DFT results

When cubic Mg3Ir3Si8 in F-43m is calculated with DFT-r2SCAN, the molar heat capacity at constant volume at 50 K is 50 J/(mol K), the molar heat capacity at constant volume at 100 K is 154 J/(mol K), the molar heat capacity at constant volume at 200 K is 266 J/(mol K), the molar heat capacity at constant volume at 298 K is 307 J/(mol K), the molar heat capacity at constant volume at 600 K is 337 J/(mol K) and the molar heat capacity at constant volume at 1000 K is 344 J/(mol K).
We ran r2SCAN+rVV10 on monoclinic copper(II) sulfate (CuSO4) in P2_1/m and found that its molar heat capacity at constant volume at 50 K is 22.8 J/(mol K), its molar heat capacity at constant volume at 100 K is 46.8 J/(mol K), its molar heat capacity at constant volume at 200 K is 78.0 J/(mol K), its molar heat capacity at constant volume at 298 K is 99.0 J/(mol K), its molar heat capacity at constant volume at 600 K is 129.6 J/(mol K) and its molar heat capacity at constant volume at 1000 K is 141.0 J/(mol K). In the lab, CuSO4 (Pnma) shows a heat capacity of 100 J/(mol K) (291 K).
We ran DFT-r2SCAN on TiSn(PO4)2 in P21/m and found that its molar heat capacity at constant volume at 50 K is 32 J/(mol K), its molar heat capacity at constant volume at 100 K is 80 J/(mol K), its molar heat capacity at constant volume at 200 K is 152 J/(mol K), its molar heat capacity at constant volume at 298 K is 198 J/(mol K), its molar heat capacity at constant volume at 600 K is 260 J/(mol K) and its molar heat capacity at constant volume at 1000 K is 283 J/(mol K).
We ran r2SCAN+rVV10 on tetragonal CuIn5Se4S4 in P-42m and found that its molar heat capacity at constant volume at 50 K is 127 J/(mol K), its molar heat capacity at constant volume at 100 K is 225 J/(mol K), its molar heat capacity at constant volume at 200 K is 304 J/(mol K), its molar heat capacity at constant volume at 298 K is 326 J/(mol K), its molar heat capacity at constant volume at 600 K is 343 J/(mol K) and its molar heat capacity at constant volume at 1000 K is 347 J/(mol K).